formula, symmetry, system, method, ΔHf (EF = E_VBM + Eg/2) [eV]
P2 S7, "P21/c, monoclinic", "F-for-S substitution (F_S), lattice site 4e (0.45, 0.1, 0.62), growth environment where the defect forms most readily", r2SCAN+rVV10 with HSE06 band edges, 1.32